{"compound": "Ca2Ge3InIr4", "space_group": "P-4m2", "method": "r²SCAN", "Ir–Ge nearest-neighbor distance [Å]": 2.43, "Ir–In nearest-neighbor distance [Å]": 2.61, "Ca–Ir nearest-neighbor distance [Å]": 3.21}
{"compound": "CsLiMnSe2", "space_group": "I-4m2", "method": "r²SCAN+rVV10", "Li–Se nearest-neighbor distance [Å]": 2.55, "Mn–Se nearest-neighbor distance [Å]": 2.55, "Cs–Se nearest-neighbor distance [Å]": 3.74}
{"compound": "CrLi4O12SbW2", "space_group": "P1", "method": "r²SCAN+U", "W–O nearest-neighbor distance [Å]": 1.87, "Li–O nearest-neighbor distance [Å]": 1.93, "Sb–O nearest-neighbor distance [Å]": 1.94, "Cr–O nearest-neighbor distance [Å]": 1.96}
{"compound": "AgAuAl", "space_group": "P-6m2", "method": "r²SCAN", "Au–Al nearest-neighbor distance [Å]": 2.57, "shortest Ag–Ag bond length [Å]": 2.93}
{"compound": "Pd9Sc2Te", "space_group": "P4/mmm", "method": "r²SCAN", "Sc–Pd nearest-neighbor distance [Å]": 2.79, "shortest Pd–Pd bond length [Å]": 2.80, "Pd–Te nearest-neighbor distance [Å]": 2.82}
{"compound": "Ca3Mg2Sn4", "space_group": "C2/m", "method": "r²SCAN", "Mg–Sn nearest-neighbor distance [Å]": 2.84, "Ca–Sn nearest-neighbor distance [Å]": 3.17}
{"compound": "F6SnSr", "space_group": "R-3m", "method": "r²SCAN", "Sn–F nearest-neighbor distance [Å]": 1.97, "Sr–F nearest-neighbor distance [Å]": 2.66}
{"compound": "Cu2In3PdSc3", "space_group": "P-62m", "method": "r²SCAN", "Cu–In nearest-neighbor distance [Å]": 2.71, "Pd–In nearest-neighbor distance [Å]": 2.72, "Sc–Cu nearest-neighbor distance [Å]": 2.88}
{"compound": "PtAuZn6", "space_group": "C2/m", "method": "r²SCAN", "Pt–Zn nearest-neighbor distance [Å]": 2.61, "shortest Zn–Zn bond length [Å]": 2.61, "Au–Zn nearest-neighbor distance [Å]": 2.64}
{"compound": "Y5Rh2Sn", "space_group": "I4/mcm", "method": "r²SCAN", "Y–Rh nearest-neighbor distance [Å]": 2.89, "Y–Sn nearest-neighbor distance [Å]": 3.30}
{"compound": "Ba2Au3InSn4", "space_group": "P-4m2", "method": "r²SCAN", "Au–Sn nearest-neighbor distance [Å]": 2.73, "In–Sn nearest-neighbor distance [Å]": 2.90, "Ba–Sn nearest-neighbor distance [Å]": 3.65}
{"compound": "C2H3N3S", "space_group": "P21/c", "method": "r²SCAN+rVV10", "H–N nearest-neighbor distance [Å]": 1.02, "C–H nearest-neighbor distance [Å]": 1.08, "C–N nearest-neighbor distance [Å]": 1.29, "C–S nearest-neighbor distance [Å]": 1.73}
{"compound": "Y3Mg2RhIr2In", "space_group": "Amm2", "method": "r²SCAN", "Mg–Rh nearest-neighbor distance [Å]": 2.69, "Rh–In nearest-neighbor distance [Å]": 2.71, "Mg–Ir nearest-neighbor distance [Å]": 2.80, "Y–Ir nearest-neighbor distance [Å]": 2.98}
{"compound": "GaMg4Zn", "space_group": "R-3m", "method": "r²SCAN", "Mg–Ga nearest-neighbor distance [Å]": 2.78, "Mg–Zn nearest-neighbor distance [Å]": 2.79}
{"compound": "Cs4O5Te", "space_group": "I4", "method": "r²SCAN", "Te–O nearest-neighbor distance [Å]": 1.86, "Cs–O nearest-neighbor distance [Å]": 2.94}
{"compound": "Al3CuTi2", "space_group": "R-3m", "method": "r²SCAN", "Cu–Al nearest-neighbor distance [Å]": 2.47, "shortest Ti–Ti bond length [Å]": 2.87}
{"compound": "Br14Mn3Na6", "space_group": "P3", "method": "r²SCAN+U+rVV10", "Mn–Br nearest-neighbor distance [Å]": 2.48, "Na–Br nearest-neighbor distance [Å]": 2.83}
{"compound": "Ni9Al2Sb", "space_group": "P4/mmm", "method": "r²SCAN", "Ni–Al nearest-neighbor distance [Å]": 2.48, "shortest Ni–Ni bond length [Å]": 2.48, "Ni–Sb nearest-neighbor distance [Å]": 2.54}
{"compound": "NH4Sm(C2O4)(SO4)·H2O", "space_group": "P21/c", "method": "r²SCAN+rVV10", "H–O nearest-neighbor distance [Å]": 0.97, "N–H nearest-neighbor distance [Å]": 1.02, "C–O nearest-neighbor distance [Å]": 1.25, "S–O nearest-neighbor distance [Å]": 1.47, "Sm–O nearest-neighbor distance [Å]": 2.37}
{"compound": "Br9Ca2PbRb3", "space_group": "P-3m1", "method": "r²SCAN+rVV10", "Ca–Br nearest-neighbor distance [Å]": 2.82, "Pb–Br nearest-neighbor distance [Å]": 2.94, "Rb–Br nearest-neighbor distance [Å]": 4.02}
{"compound": "F7PbYb", "space_group": "P21", "method": "r²SCAN", "Pb–F nearest-neighbor distance [Å]": 2.05, "Yb–F nearest-neighbor distance [Å]": 2.14}
{"compound": "AcS4SbTl2", "space_group": "Imma", "method": "r²SCAN+rVV10", "Sb–S nearest-neighbor distance [Å]": 2.79, "Ac–S nearest-neighbor distance [Å]": 2.96, "Tl–S nearest-neighbor distance [Å]": 3.13}
{"compound": "Cs2YbF5", "space_group": "C2/m", "method": "r²SCAN", "Yb–F nearest-neighbor distance [Å]": 2.10, "Cs–F nearest-neighbor distance [Å]": 2.98}
{"compound": "Cl6ReSr", "space_group": "R-3", "method": "r²SCAN+rVV10", "Re–Cl nearest-neighbor distance [Å]": 2.36, "Sr–Cl nearest-neighbor distance [Å]": 2.92}
{"compound": "Pb5Se6Sr", "space_group": "C2/m", "method": "r²SCAN+rVV10", "Pb–Se nearest-neighbor distance [Å]": 3.07, "Sr–Se nearest-neighbor distance [Å]": 3.09}
{"compound": "Sc2Sn5", "space_group": "Pmmn", "method": "r²SCAN", "shortest Sn–Sn bond length [Å]": 2.93, "Sc–Sn nearest-neighbor distance [Å]": 3.06}
{"compound": "P2Sc3Te", "space_group": "P-3m1", "method": "r²SCAN", "Sc–P nearest-neighbor distance [Å]": 2.60, "Sc–Te nearest-neighbor distance [Å]": 2.98}
{"compound": "AsBa", "space_group": "Immm", "method": "r²SCAN+rVV10", "shortest As–As bond length [Å]": 2.47, "Ba–As nearest-neighbor distance [Å]": 3.32}
{"compound": "C16H12N2O", "space_group": "P21", "method": "r²SCAN+rVV10", "C–H nearest-neighbor distance [Å]": 1.08, "C–O nearest-neighbor distance [Å]": 1.23, "shortest N–N bond length [Å]": 1.35, "C–N nearest-neighbor distance [Å]": 1.36, "shortest C–C bond length [Å]": 1.38}
{"compound": "IrMn2", "space_group": "Pnma", "method": "r²SCAN", "Mn–Ir nearest-neighbor distance [Å]": 2.60, "shortest Mn–Mn bond length [Å]": 2.65}
{"compound": "CaO8ThV2", "space_group": "I-4m2", "method": "r²SCAN", "V–O nearest-neighbor distance [Å]": 1.71, "Th–O nearest-neighbor distance [Å]": 2.37, "Ca–O nearest-neighbor distance [Å]": 2.39}
{"compound": "C2Hf4Te", "space_group": "R-3m", "method": "r²SCAN", "Hf–C nearest-neighbor distance [Å]": 2.26, "Hf–Te nearest-neighbor distance [Å]": 2.96}